Computed values

- Be4Te3Se (P-43m): r²SCAN+rVV10 cell volume 168.2 Å³, number of formula units Z 1
- Al2Li2SiGe3O12 (P1): PBE cell volume 215.8 Å³, number of formula units Z 1
- Y3AsS3 (Pm-3m): r2SCAN cell volume (Z = 1) 175.1 Å³
- CuPd2Ge (Fm-3m): SevenNet-l3i5 (machine-learned potential) cell volume 229.6 Å³, number of atoms in the cell 16
- PdSiS4 (C2/m): r²SCAN+rVV10 cell volume (12 atoms) 223.5 Å³
- HgBaGe (P63/mmc): r2SCAN cell volume 182.6 Å³, number of atoms in the cell 6
- Sn3FeY3 (C2/m): r2SCAN cell volume 705.3 Å³, number of formula units Z 4
- Mo2W2STe7 (Cm): rev-vdW-DF2 cell volume 589.3 Å³, number of atoms in the cell 24
- ZnCdO2 (P-4m2): PET-OMat-S (machine-learned potential) cell volume 58.20 Å³, number of formula units Z 1, volume per atom 14.55 Å³
- gamma-Ni3Mo: PBEsol cell volume (Z = 2) 91.39 Å³
- Re2SSe2Te (P-1): r²SCAN+D3(BJ) cell volume (12 atoms) 257.8 Å³, volume per atom 21.48 Å³
- AgMg2BaSi (I4mm): r2SCAN cell volume 251.4 Å³, number of atoms in the cell 10
- NaSb (P21/c): r²SCAN+rVV10 cell volume (16 atoms) 464.8 Å³, volume per atom 29.05 Å³
- WN (P63/mmc): PBE cell volume (8 atoms) 82.62 Å³
- LuLiRb2F6 (Fm-3m): r2SCAN cell volume 604.5 Å³, number of formula units Z 4
- LaIrGe (P4/nmm): r2SCAN cell volume (6 atoms) 133.7 Å³
- LiTl2SbO6 (R3): r2SCAN cell volume (hexagonal axes) 374.1 Å³, number of atoms in the cell 30
- Zn3Sc (Pm-3m): r2SCAN cell volume 65.68 Å³, number of formula units Z 1
- Cu2O (Pn-3m): PBE+U cell volume 83.14 Å³, number of formula units Z 2
- BaSeS (Cc): PET-OMAD-S+D3(BJ) (machine-learned potential) cell volume 345.4 Å³, number of formula units Z 4
- NaTlTe2 (R-3m): r2SCAN cell volume (hexagonal axes, Z = 3) 380.1 Å³
- InAg2BS4 (I-4): PET-MAD-S 1.6 (machine-learned potential) cell volume 323.3 Å³, number of atoms in the cell 16
- Sn3Si (P-4m2): SevenNet-l3i5 (machine-learned potential) cell volume 126.0 Å³, number of formula units Z 1
- MoNAs (Cmc21): PET-MAD-S 1.6 (machine-learned potential) cell volume (12 atoms) 149.3 Å³
- ZnAu3 (Pm-3m): PET-OMat-S (machine-learned potential) cell volume (4 atoms) 68.72 Å³
- half-Heusler titanium nickel tin (F-43m): optB88-vdW cell volume (Z = 4) 209.0 Å³, volume per atom 17.42 Å³
- V3HfC4 (Pm-3m): PET-MAD-S 1.6 (machine-learned potential) cell volume 79.46 Å³, number of atoms in the cell 8
- Mg2Pb (magnesium plumbide) (Fm-3m): r2SCAN cell volume (Z = 4) 317.6 Å³, volume per atom 26.47 Å³
- W3Lu2Ba6O18 (R-3m): r2SCAN cell volume (hexagonal axes) 1268 Å³, number of atoms in the cell 87
- ZrHf2STe4Se (Cm): r²SCAN+D3(BJ) cell volume (18 atoms) 522.1 Å³, volume per atom 29.01 Å³
- ZrCoPr2O6 (Fm-3m): PBE cell volume 496.1 Å³, number of atoms in the cell 40
- Fr2Gd6N2Te7 (C2/m): r²SCAN+rVV10 cell volume 1142 Å³, number of atoms in the cell 34